| Crystal | Symmetry | Method | Cohesive energy of the solid [eV per atom] | Spin-orbit-corrected formation energy per atom [eV per atom] |
|---|---|---|---|---|
| Np2BaN4 | Fd-3m | r2SCAN | 5.63 | -1.399 |